Computed values

Compound	Symmetry	Method	Result
AgGe₃Te₄	Pm	Boltzmann equation in r²SCAN	fractional contribution of intermode tunnelling to κph at T = 300 K from the phonon Boltzmann equation in r2SCAN 27.52 %; mean fractional phonon linewidth at T = 300 K from r²SCAN Boltzmann transport calculations 4.95 %
marcasite-type ruthenium diantimonide	-	Boltzmann equation in r²SCAN	fractional contribution of intermode tunnelling to κph at T = 300 K from the phonon Boltzmann equation in r2SCAN 0.23 %; anisotropy factor κ_lat(max)/κ_lat(min) at T = 300 K from the BTE with the r2SCAN meta-GGA 1.06; r2SCAN BTE phonon thermal conductivity κph in the direction of poorest heat conduction at 300 K 23.23 W/m-K; mean fractional phonon linewidth at T = 300 K from r²SCAN Boltzmann transport calculations 0.29 %; average lattice thermal conductivity at 300 K from the Boltzmann transport equation with r2SCAN 23.89 W/m-K
In6WO12	R-3	Boltzmann equation in r²SCAN	fractional contribution of intermode tunnelling to κph at T = 300 K from the phonon Boltzmann equation in r2SCAN 19.11 %; anisotropy factor κ_lat(max)/κ_lat(min) at T = 300 K from the BTE with the r2SCAN meta-GGA 1.26; r2SCAN BTE phonon thermal conductivity κph in the direction of poorest heat conduction at 300 K 3.23 W/m-K; mean fractional phonon linewidth at T = 300 K from r²SCAN Boltzmann transport calculations 3.95 %; average lattice thermal conductivity at 300 K from the Boltzmann transport equation with r2SCAN 3.50 W/m-K
Nd₂GaSe	Cmcm	Boltzmann equation in r²SCAN+rVV10	fractional contribution of intermode tunnelling to κph at T = 300 K from the phonon Boltzmann equation in r2SCAN 2.11 %; mean fractional phonon linewidth at T = 300 K from r²SCAN Boltzmann transport calculations 1.09 %